Calculated properties

Calculations on amorphous tin gallium magnesium oxide (Sn<sub>0.5</sub>Ga<sub>0.4</sub>Mg<sub>0.1</sub>O<sub>1.7</sub>) with r2SCAN with HSE06's shift (remark: a learned potential made the glass) yield a n(633 nm) of 1.983.
Calculations on Sr<sub>3</sub>Cu<sub>2</sub>Sn<sub>4</sub> [#12] with r²SCAN yield a volume-specific absorption cross-section σ<sub>abs</sub>/V of a small sphere in H₂O (400–700 nm) of 15 μm²/μm³ and a volume-specific absorption cross-section σ<sub>abs</sub>/V of a small sphere in H₂O (700–1350 nm) of 6.9 μm²/μm³.
Calculations on Ti<sub>2</sub>NbIr [#225] with r²SCAN yield a ħω_p (intraband, unscreened) of 6.21 eV, a lowest-energy plasmon of 13.11 eV, an opaque-surface solar absorptance α<sub>sol</sub> of 34 %, a visible light transmittance of a 10 nm film of 16 % and a mean ε2 over 800–2500 nm (interband only, no Drude term) of 52.
With r²SCAN, we obtain for Sc<sub>5</sub>Si<sub>3</sub> [#193] a phonon-limited resistivity at 300 K along the most conductive direction (r2SCAN, with any spin-orbit correction) of 87.27 μΩ-cm.